1. W-Mo compound WMo₃ (Cm): DFT-r2SCAN volume of the unit cell 502.4 Å³, number of formula units Z 8
2. Hf-Zr-Pt compound HfZrPt₁₆ (C2/m): MACE-MPA-0 (machine-learned potential) volume of the unit cell (36 atoms) 578.3 Å³
3. cadmium gallate spinel: DFT-r2SCAN volume of the unit cell 639.0 Å³, number of formula units Z 8, volume per atom 11.41 Å³
4. EuC2 (I4/mmm): DFT-PBEsol volume of the unit cell 92.98 Å³, number of atoms in the cell 6
5. NiFeSnS₄ (nickel iron tin sulfide) (P2/m): DFT-r2SCAN volume of the unit cell (Z = 1) 126.9 Å³
6. Hf₄NiGe₄ (hafnium nickel germanide) (C2/m): DFT-r2SCAN volume of the unit cell (Z = 2) 308.5 Å³
7. In₄AlP₃Sb₂ (Imm2): DFT-r2SCAN volume of the unit cell 561.5 Å³, number of formula units Z 2
8. half-Heusler HfRhSb (F4̄3m): DFT-r2SCAN volume of the unit cell (12 atoms) 245.9 Å³